crystal, symmetry, system, measured, method, remark, result
monoclinic Cs1 Rb1 Sb2 Se4, C2, -, -, r2SCAN+rVV10, -, E(VB) − E(VB−1) 0.16 eV
K3YPu2S6, C2/m, -, -, r2SCAN+rVV10, -, V_zz at the Y nucleus 2.03 ×10²¹ V/m²; asymmetry parameter η of the Y EFG tensor 0.04
GeO, Pca21, "Al on Ge's site, in the growth that favours it most", -, r2SCAN+rVV10 with HSE06 band edges, -, defect formation energy E^f for a mid-gap Fermi level 2.68 eV
monoclinic Al2 Ga1 N4 Sc1, Cm, -, -, TASK, -, directionally averaged hole effective mass (harmonic mean) 1.961 m_0
tetragonal Hf1 Pd5 Zn4, P4/mmm, -, -, r2SCAN meta-GGA, -, Im ε_inter at ħω = 0.5 eV 71; Im ε_inter at ħω = 0.75 eV 40; Im ε_inter at ħω = 1 eV 39; Im ε_inter at ħω = 1.25 eV 25; Im ε_inter at ħω = 1.5 eV 16; Im ε_inter at ħω = 2 eV 9.0
cubic ScB₁₂, -, B 1s XPS peak, -, HSE06 hybrid DFT, -, binding energy below the Fermi energy 187.14 eV
tetragonal Hg₂GeSe₄(001) on a cubic ZnSe(100) substrate, -, -, -, r2SCAN+rVV10, -, ideal work of separation 0.850 J/m^2; shortest interatomic distance across the interface 2.49 angstrom; interfacial dipole energy -0.687 eV
hexagonal Bi3 Te3 Y10, P-62m, -, -, r2SCAN+rVV10, -, Y 4d contribution to N(E_F) in states per eV per Y atom 0.62; Bi 6s contribution to N(E_F) in states per eV per Bi atom 0.004; Bi 6p contribution to N(E_F) in states per eV per Bi atom 0.071; Te 5s contribution to N(E_F) in states per eV per Te atom 0.005; Te 5p contribution to N(E_F) in states per eV per Te atom 0.061
rhombohedral Cl6 Li2 Na1 Pu1, R3, -, -, r2SCAN meta-GGA, -, energy above the ground-state hull 26 meV atom⁻¹; E_coh 3.73 eV per atom; crystallographic density D_x 3.46 g cm⁻³; formation energy per atom including spin-orbit coupling -2.195 eV per atom
zinc-blende InP, -, shear strain of +4.5% between the [001] and [110] directions, "unstrained InP (cubic (-43m), F-43m): band gap 1.35 eV", GLLB-SC, -, calculated band gap 1.2 eV
tetragonal Ca2 La1 Sc1, P4mm, -, -, DFT (PBEsol), -, softest optical mode frequency at q = 0 (negative if unstable) 79.08 cm-1
Au3ScO6, P-1, "C on O's site, site 2i at 0.18 0.14 0.65", -, r2SCAN with HSE06 band edges, further charges may be stable, no. of unpaired e⁻ (charge 0) 0.00; no. of unpaired e⁻ (charge -1) 1; no. of unpaired e⁻ (charge -2) 0.00
tetragonal Ba1 Ru2 Sn2, I4/mmm, -, -, DFT (PBEsol), -, softest optical mode frequency at q = 0 (negative if unstable) 76.02 cm-1
GaAs/In₀.₅Al₀.₄₃₇₅Ga₀.₀₆₂₅P heterostructure (substrate: GaAs(001)), -, -, -, HSE06 + SOC, -, VBM of GaAs relative to In₀.₅Al₀.₄₃₇₅Ga₀.₀₆₂₅P 0.725 eV; calculated energy gap of GaAs 1.304 eV; calculated energy gap of In₀.₅Al₀.₄₃₇₅Ga₀.₀₆₂₅P 2.197 eV
AgAu6Al2, C2/m, -, -, r2SCAN meta-GGA, -, density of states at the Fermi level with spin-orbit coupling 0.29 per eV per atom
rhombohedral Al3 Ga1 Nb2, R-3m, at 3 GPa, -, r2SCAN meta-GGA, -, softest optical mode frequency at q = 0 (negative if unstable) 107.2 cm-1
tetragonal Sb1 Sc1 Sr1, P4/nmm, -, -, r2SCAN+rVV10, -, ΔH_f -1.0 eV per atom
triclinic C₁₃H₁₂N₄O₂, P-1, -, -, r2SCAN+rVV10, -, ΔH_f -0.1 eV per atom
tetragonal Au1 Cu2 Ni1, I4/mmm, -, -, r2SCAN meta-GGA, -, elastic stiffness constant C11 212 GPa; elastic stiffness constant C12 157 GPa; elastic stiffness constant C13 160 GPa; elastic stiffness constant C33 211 GPa; elastic stiffness constant C44 75.9 GPa; elastic stiffness constant C66 86.3 GPa
tetragonal Cr1 Ir12 Ti3, P4/mmm, Ir-193 Moessbauer spectrometry, -, r2SCAN meta-GGA, -, mean IS (vs. metallic Ir) 0.71 mm/s
trigonal H2 Hf1 O6 P2, P-3m1, -, -, r2SCAN + SOC, -, valence-band spin splitting 0.00 meV; k-linear spin-splitting coefficient of the valence band 0.00 eV Å; conduction-band spin splitting Δ_c 0.00 meV; conduction band spin splitting parameter α_c 0.00 eV Å
trigonal Al3 Ga3 P2 Sb4, P3m1, -1.5% strain applied along the [11-20] axis, -, PET-OMat-S (machine-learned potential), -, softest optical mode frequency at q = 0 (negative if unstable) 29.56 cm-1
triclinic Bi6 Ca1 O20 P4, P-1, at 300 kelvin, -, r2SCAN meta-GGA, -, frequency at which the normalised accumulated lattice thermal conductivity for 100 nm crystallites reaches 50% 39 cm-1; frequency at which the normalised accumulated lattice thermal conductivity for 100 nm crystallites reaches 90% 262 cm-1
tetragonal Ge3 Ru4 Sc1, I4/mmm, -, -, r2SCAN meta-GGA, -, density of states at the Fermi level 0.20 per eV per atom
trigonal Lu2 O2 Se1, P-3m1, -, -, SevenNet-l3i5 (machine-learned potential), -, ΔH_f -3.1 eV per atom
hexagonal Co(0001) on a trigonal Mg₄Ta₂O₉(0001) substrate, -, -, -, r2SCAN+rVV10, this method failed a lab check: work of separation, ideal work of separation 0.833 J/m^2
hexagonal Be(0001) on a cementite-type Cr₃C(010) substrate, -, -, -, r2SCAN+rVV10, -, ideal work of separation 4.70 J/m^2; shortest interatomic distance across the interface 2.10 angstrom; ΔΦ (Be relative to Cr₃C) 0.717 eV
monoclinic Na2 Pu1 Te4 U1, P2/m, -, -, r2SCAN+rVV10, -, density of states at the Fermi level with spin-orbit coupling 0.32 per eV per atom
danburite (CaSi₂B₂O₈), -, -, -, GLLB-SC, -, calculated difference between the direct and fundamental band gaps (GLLB-SC) 0.00 eV
monoclinic Cr3 Cs2 K1 Te6, C2/m, -, -, rMS-RPBEl, -, ΔH_f -0.6 eV per atom
monoclinic Cl5 Np2 O2, C2/m, -, -, r2SCAN+U, -, Np 6d electron count per atom (filled states) 1.5; centroid of the occupied Np 6d PDOS (E_F = 0) -3.72 eV; Np 5f electron count per atom (filled states) 3.7; centroid of the occupied Np 5f PDOS (E_F = 0) -1.97 eV; O 2p electron count per atom (filled states) 4.4; centroid of the occupied O 2p PDOS (E_F = 0) -3.89 eV
orthorhombic Ge1 O8 Ti3, C222, titanium-on-germanium antisite defect, -, r2SCAN with HSE06 band edges, "Its formation energy is below zero at every Fermi level, so either the crystal takes up this defect in bulk, or a competing phase that would limit it isn't listed", no. of unpaired e⁻ (charge +3) 1; no. of unpaired e⁻ (charge +2) 0.00; no. of unpaired e⁻ (charge 0) 0.00